FeTi4(PO4)6 (C2, #5) / r2SCAN+U / saturation magnetic polarisation Js 0.10 T
K2PaU3O12 (R-3m, #166) / DFT-r2SCAN / saturation magnetic polarisation Js 0.033 T / spin polarisation at the Fermi level 100 %